First-principles data

According to r²SCAN shifted to the HSE06 gap, K4V2O5S2 (C2/m) has a long-wavelength index of refraction of 1.92, an ε∞ of 3.68, a real part of the complex refractive index at 589 nm of 2.02, a birefringence Δn at long wavelengths of 0.280, a birefringence (λ = 589 nm) of 0.395 and an Abbe's number of 9.9.

According to r²SCAN shifted to the HSE06 gap, CaTeO4 (I41/a) has a long-wavelength index of refraction of 1.88, an ε∞ of 3.54, a real part of the complex refractive index at 589 nm of 1.92, a birefringence Δn at long wavelengths of 0.034, a birefringence (λ = 589 nm) of 0.035 and an Abbe's number of 31.

According to r²SCAN+rVV10 shifted to the HSE06 gap, BPS4 (P222) has a long-wavelength index of refraction of 2.20, an ε∞ of 4.85, a real part of the complex refractive index at 589 nm of 2.28, a birefringence Δn at long wavelengths of 0.135, a birefringence (λ = 589 nm) of 0.141 and an Abbe's number of 21.

At the r²SCAN+rVV10 shifted to the HSE06 gap level, CsNa2I3 (Immm) shows a long-wavelength index of refraction of 1.76, an ε∞ of 3.11, a real part of the complex refractive index at 589 nm of 1.81, a birefringence Δn at long wavelengths of 0.016, a birefringence (λ = 589 nm) of 0.018 and an Abbe's number of 26.

At the r²SCAN+rVV10 shifted to the HSE06 gap level, PrYCl3 (C2/m) shows a long-wavelength index of refraction of 2.79, an ε∞ of 7.76, a real part of the complex refractive index at 589 nm of 2.06, a birefringence Δn at long wavelengths of 0.395, a birefringence (λ = 589 nm) of 1.121 and a threshold energy for direct absorption of 1 per micrometer of 1.20 eV.

According to r²SCAN+rVV10 shifted to the HSE06 gap, InPuCl5 (C2/c) has a long-wavelength index of refraction of 2.15, an ε∞ of 4.62, a real part of the complex refractive index at 589 nm of 1.99, a birefringence Δn at long wavelengths of 0.146, a birefringence (λ = 589 nm) of 0.074 and a threshold energy for direct absorption of 1 per micrometer of 1.44 eV.

At the r²SCAN+rVV10 shifted to the HSE06 gap level, C14H14Cl2Zr (C2/c) shows a long-wavelength index of refraction of 1.88, an ε∞ of 3.54, a real part of the complex refractive index at 589 nm of 1.95, a birefringence Δn at long wavelengths of 0.151, a birefringence (λ = 589 nm) of 0.195 and an Abbe's number of 16.

At the r²SCAN+rVV10 shifted to the HSE06 gap level, Eu2SeAt2 (R-3m) shows a long-wavelength index of refraction of 2.39, an ε∞ of 5.69, a real part of the complex refractive index at 589 nm of 2.42, a birefringence Δn at long wavelengths of 0.211, a birefringence (λ = 589 nm) of 0.131 and a threshold energy for direct absorption of 1 per micrometer of 1.92 eV.